Formula  Space group  Method  Result
orthorhombic Sr2Au3In5  Cmc21, No. 36  DFT-r2SCAN  energy above the convex hull 13 meV per atom; energy of cohesion 3.18 eV per atom; density of states at the Fermi energy 0.39 per eV per atom; unenhanced Sommerfeld coefficient γ 9.1 mJ/(mol K²); theoretical density 9.09 g/cm3; formation enthalpy with spin-orbit coupling -0.604 eV per atom
ScMgIrZn  F-43m  DFT-r2SCAN  energy above the convex hull 82 meV per atom; energy of cohesion 4.14 eV per atom; density of states at the Fermi energy 0.52 per eV per atom; unenhanced Sommerfeld coefficient γ 4.96 mJ/(mol K²); theoretical density 8.25 g/cm3; formation enthalpy with spin-orbit coupling -0.542 eV per atom
orthorhombic KCuZrTeS2  Cmcm, No. 63  r²SCAN+rVV10  energy above the convex hull 37 meV per atom; energy of cohesion 4.56 eV per atom; density of states at the Fermi energy 0.06 per eV per atom; unenhanced Sommerfeld coefficient γ 0.84 mJ/(mol K²); theoretical density 4.25 g/cm3; formation enthalpy with spin-orbit coupling -1.276 eV per atom
tetragonal ZrNiBC  P4/nmm, No. 129  DFT-r2SCAN  energy above the convex hull 0.0 meV per atom; energy of cohesion 6.74 eV per atom; density of states at the Fermi energy 0.48 per eV per atom; unenhanced Sommerfeld coefficient γ 4.48 mJ/(mol K²); theoretical density 6.73 g/cm3
Ti4CBi2N  P-3m1  DFT-r2SCAN  energy above the convex hull 102 meV per atom; energy of cohesion 5.26 eV per atom; density of states at the Fermi energy 0.63 per eV per atom; unenhanced Sommerfeld coefficient γ 11.92 mJ/(mol K²); theoretical density 8.43 g/cm3; formation enthalpy with spin-orbit coupling -0.775 eV per atom
tetragonal Sr2MgPt3Si4  P-4m2, No. 115  DFT-r2SCAN  energy above the convex hull 61 meV per atom; energy of cohesion 4.94 eV per atom; density of states at the Fermi energy 0.38 per eV per atom; unenhanced Sommerfeld coefficient γ 9.1 mJ/(mol K²); theoretical density 7.87 g/cm3; formation enthalpy with spin-orbit coupling -0.830 eV per atom
LaRh2Bi  R-3m  DFT-r2SCAN  energy above the convex hull 111 meV per atom; energy of cohesion 4.84 eV per atom; density of states at the Fermi energy 0.70 per eV per atom; unenhanced Sommerfeld coefficient γ 6.60 mJ/(mol K²); theoretical density 10.25 g/cm3; formation enthalpy with spin-orbit coupling -0.534 eV per atom
orthorhombic V6Fe5Co  Immm, No. 71  DFT-r2SCAN  energy above the convex hull 84 meV per atom; energy of cohesion 4.72 eV per atom; density of states at the Fermi energy 0.91 per eV per atom; unenhanced Sommerfeld coefficient γ 25.7 mJ/(mol K²); theoretical density 7.16 g/cm3
rhombohedral Pd4Zn  R-3m, No. 166  DFT-r2SCAN  energy above the convex hull 77 meV per atom; energy of cohesion 3.79 eV per atom; density of states at the Fermi energy 0.72 per eV per atom; unenhanced Sommerfeld coefficient γ 8.50 mJ/(mol K²); theoretical density 11.14 g/cm3
Ta6RhSb  Pm-3  DFT-r2SCAN  energy above the convex hull 91 meV per atom; energy of cohesion 7.14 eV per atom; density of states at the Fermi energy 1.15 per eV per atom; unenhanced Sommerfeld coefficient γ 21.60 mJ/(mol K²); theoretical density 15.34 g/cm3; formation enthalpy with spin-orbit coupling -0.183 eV per atom
rhombohedral ScCrAs2  R-3m, No. 166  DFT-r2SCAN  energy above the convex hull 62 meV per atom; energy of cohesion 4.25 eV per atom; density of states at the Fermi energy 0.11 per eV per atom; unenhanced Sommerfeld coefficient γ 1.04 mJ/(mol K²); theoretical density 5.54 g/cm3
monoclinic Ti27CuP16  Cm, No. 8  DFT-r2SCAN  energy above the convex hull 7 meV per atom; energy of cohesion 5.40 eV per atom; density of states at the Fermi energy 0.61 per eV per atom; unenhanced Sommerfeld coefficient γ 63.4 mJ/(mol K²); theoretical density 4.74 g/cm3